First-principles data

Q: What does rigid-ion Morse (force field) give for Mg$_2$SnSiO$_6$ in R3, no. 146?
A: The unit cell volume (hexagonal axes) is 309.5 Å³ and the number of formula units Z is 3.

Task: estimate the HSE12 result for Pt4NbW3 in I4/mmm.
Answer: volume of the conventional unit cell (Z = 2) 243.9 Å³

Task: estimate the PET-OMat-S (machine-learned potential) result for Mn$_4$Co$_8$Pb$_3$Si in R$\bar{3}$m, no. 166.
Answer: unit cell volume (hexagonal axes) 642.4 Å³ and number of atoms in the cell 48

Q: What does GGA-PBEsol give for Nb4GaC2P in P-6m2?
A: The unit cell volume is 110.1 Å³, the number of formula units Z is 1 and the volume per atom is 13.77 Å³.

Task: estimate the GGA-PBEsol result for Ga$_5$NP$_3$As in R3m, no. 160.
Answer: volume of the conventional unit cell (hexagonal axes, Z = 3) 564.2 Å³

Task: estimate the SevenNet-0 (machine-learned potential) result for MgAs$_2$O$_6$ in P$\bar{4}$2$_1$m, no. 113.
Answer: cell volume (18 atoms) 183.0 Å³

Q: What does r²SCAN give for K2BaGe4B14N14 in P1?
A: The unit cell volume (Z = 1) is 541.8 Å³ and the volume per atom is 15.48 Å³.

Task: estimate the r²SCAN-L result for ThSiSe in I4/mmm, no. 139.
Answer: conventional cell volume 284.2 Å³ and number of atoms in the cell 12

Q: What does r²SCAN give for Fe$_3$Au in Pm$\bar{3}$n, no. 223?
A: The unit-cell volume is 109.5 Å³ and the number of formula units Z is 2.

Q: What does MACE-MPA-0 (machine-learned potential) give for Sr$_2$Al$_3$GaSe$_8$ in Pm, no. 6?
A: The conventional cell volume is 386.8 Å³ and the number of formula units Z is 1.

Q: What does r²SCAN+rVV10 give for Na$_3$YBr$_6$ in P2$_1$/c, no. 14?
A: The conventional cell volume (20 atoms) is 572.8 Å³.

Task: estimate the DFT-LDA result for GeWS2Te2 in P3m1.
Answer: conventional cell volume 127.2 Å³ and number of formula units Z 1

Q: What does r²SCAN give for Hg$_2$Si$_3$O$_8$ in P2$_1$/c, no. 14?
A: The unit cell volume (52 atoms) is 813.8 Å³.

Q: What does r²SCAN give for Cs$_2$SiF$_6$ in Fm$\bar{3}$m, no. 225?
A: The volume of the unit cell is 701.4 Å³ and the number of formula units Z is 4.

Task: estimate the HSE06+D3(BJ) result for LuGaTe$_3$ in Cmc2$_1$, no. 36.
Answer: volume of the unit cell 623.5 Å³ and number of formula units Z 4

Task: estimate the vdW-DF3-opt2 result for Gd(NO$_3$)(OH)$_2$ in P2$_1$, no. 4.
Answer: cell volume V 178.7 Å³ and number of formula units Z 2

Task: estimate the revPBE result for full-Heusler Ru$_2$TiSi.
Answer: volume of the unit cell (16 atoms) 218.1 Å³

Task: estimate the r²SCAN+SOC result for HfTa$_2$WC$_4$ in Pmm2, no. 25.
Answer: unit-cell volume (8 atoms) 89.42 Å³

Q: What does GGA-PBEsol give for Pd$_3$Zn$_2$O$_8$ in C2/m, no. 12?
A: The cell volume (26 atoms) is 290.5 Å³ and the volume per atom is 11.17 Å³.

Task: estimate the GGA-PBEsol result for wurtzite GaP in P6$_3$mc, no. 186.
Answer: unit-cell volume (Z = 2) 80.25 Å³

Q: What does DFT-LDA give for Ti2S3Se in Cm?
A: The volume of the unit cell (12 atoms) is 218.6 Å³.

Q: What does AM05+U give for AgCuCl$_6$ in P312, no. 149?
A: The unit cell volume (Z = 1) is 166.7 Å³.

Q: What does MACE-MPA-0 (machine-learned potential) give for CdGeAs4C2 in P-6m2?
A: The volume of the unit cell (8 atoms) is 138.2 Å³.

Task: estimate the PBE+U result for Tl$_2$Mn$_2$O$_3$ in P4$_3$2$_1$2, no. 96.
Answer: cell volume V (28 atoms) 489.7 Å³

Task: estimate the PET-OMat-S (machine-learned potential) result for CrIr in P4/mmm.
Answer: conventional cell volume (2 atoms) 26.30 Å³

Q: What does LAK give for Cu3Au-type Ni$_3$Sn?
A: The volume of the conventional unit cell is 53.08 Å³ and the number of atoms in the cell is 4.

Q: What does GGA-PBEsol give for InLaPd$_2$ in R$\bar{3}$m, no. 166?
A: The cell volume V (hexagonal axes) is 258.4 Å³ and the number of atoms in the cell is 12.

Task: estimate the PET-OMAD-S (machine-learned potential) result for Pb$_2$ScTaS$_6$ in Pmna, no. 53.
Answer: volume of the conventional unit cell (Z = 2) 443.4 Å³ and volume per atom 22.17 Å³

Task: estimate the r²SCAN result for TlSr$_2$TaO$_6$ in I4/m, no. 87.
Answer: unit cell volume 280.0 Å³ and number of atoms in the cell 20

Q: What does GGA-PBEsol give for Nb$_3$CrC$_2$N$_2$ in P3m1, no. 156?
A: The unit cell volume is 81.22 Å³ and the number of atoms in the cell is 8.

Task: estimate the PET-OMAD-S (machine-learned potential) result for Cs$_2$K$_2$HgSb$_2$ in R$\bar{3}$m, no. 166.
Answer: volume of the unit cell (hexagonal axes) 1013 Å³ and number of atoms in the cell 21

Q: What does r²SCAN give for Co$_4$B$_3$P in P2$_1$/m, no. 11?
A: The cell volume V (16 atoms) is 138.7 Å³.